Computed values

compound, symmetry, functional, remark, result
CuP2Sn, I-42d, PET-OMAD-S (machine-learned potential), -, unit cell volume 331.4 Å³; number of formula units Z 4
Al4Fe7Zn, P-3m1, r2SCAN meta-GGA, -, unit cell volume (Z = 1) 150.5 Å³
CuLuP2, P4/nmm, r2SCAN+SOC, -, volume of the unit cell (8 atoms) 127.7 Å³
Sc6Ir5Au, Cmmm, r2SCAN meta-GGA, -, cell volume (Z = 2) 408.7 Å³; volume per atom 17.03 Å³
AsBZr2, Cmcm, HSE06 hybrid DFT, -, unit cell volume 266.5 Å³; number of formula units Z 4
GdTa2BeB5, P63/mmc, r2SCAN meta-GGA, -, unit cell volume (18 atoms) 185.0 Å³
Ba3Ge2Zn4, C2/m, r2SCAN meta-GGA, -, cell volume 501.4 Å³; number of formula units Z 2
Sb2SSe2, C2/m, rVV10, -, volume of the unit cell 271.2 Å³; number of formula units Z 2; volume per atom 27.12 Å³
Na2O2, P-62m, r2SCAN meta-GGA, -, volume of the conventional unit cell (12 atoms) 144.5 Å³; volume per atom 12.04 Å³
Ag2AsAuS4, Pmn21, r2SCAN+rVV10, -, cell volume (16 atoms) 347.7 Å³; volume per atom 21.73 Å³
AsGeMo3W25, P4mm, r2SCAN meta-GGA, -, conventional cell volume (30 atoms) 474.6 Å³
Ta9Te8, P1, r2SCAN meta-GGA, -, unit-cell volume (17 atoms) 407.7 Å³
Bi2NbO5, P2/c, r2SCAN+rVV10, -, unit cell volume (Z = 8) 949.8 Å³
W2CGe, P63/mmc, rSCAN, -, unit cell volume 105.9 Å³; number of atoms in the cell 8; volume per atom 13.24 Å³
CoTiZn2, P4/mmm, DFT (PBEsol), -, cell volume 52.14 Å³; number of formula units Z 1
AgPt7, Fm-3m, HSE06 hybrid DFT, -, volume of the unit cell 489.3 Å³; number of formula units Z 4
ordered YClI1.5Br0.5, P1, PET-OMat-S+D3(BJ) (machine-learned potential), -, volume of the conventional unit cell 302.9 Å³; number of atoms in the cell 8
K2S, Fm-3m, r2SCAN+rVV10, -, unit cell volume 398.4 Å³; number of formula units Z 4; volume per atom 33.20 Å³
Ge3N4, I-43d, DFT (PBEsol), -, cell volume (Z = 4) 316.1 Å³
ordered Sn0.5Ge0.5, P63mc, r2SCAN meta-GGA, -, unit cell volume 115.1 Å³; number of atoms in the cell 4
MoS3SeW, P3m1, PBE+D3(BJ), -, cell volume V 215.2 Å³; number of formula units Z 2
SSeZn2, F-43m, DFT (PBE), -, unit-cell volume 1399 Å³; number of formula units Z 16
PaNbN2, R-3m, r2SCAN meta-GGA, -, "unit cell volume (hexagonal axes, 12 atoms) 151.6 Å³"
S2Si, P3221, DFT (PBEsol), -, unit-cell volume (Z = 3) 188.9 Å³; volume per atom 20.98 Å³
AlN3ScY, P3m1, PET-MAD-S 1.6 (machine-learned potential), -, unit cell volume 68.18 Å³; number of formula units Z 1; volume per atom 11.36 Å³
LaPtZn, Pnma, r2SCAN meta-GGA, -, unit cell volume (Z = 4) 257.3 Å³
In2Se, P-3m1, r2SCAN-L, -, cell volume V (Z = 1) 86.06 Å³
S2Sm, P21/c, PET-OMat-S (machine-learned potential), -, unit cell volume (Z = 4) 256.1 Å³
ordered W0.5Mo0.5IrCo2, Amm2, PET-OMat-S (machine-learned potential), -, unit cell volume 204.4 Å³; number of atoms in the cell 16
Mn3CoSe4, P-43m, MACE-MPA-0 (machine-learned potential), not the ground state, volume of the conventional unit cell 197.3 Å³; number of formula units Z 1
GaMgS4Sc, Imma, r2SCAN meta-GGA, -, unit cell volume 563.9 Å³; number of formula units Z 4
NaLaCo6O8, Pm-3, PBE+U, -, conventional cell volume (Z = 1) 188.0 Å³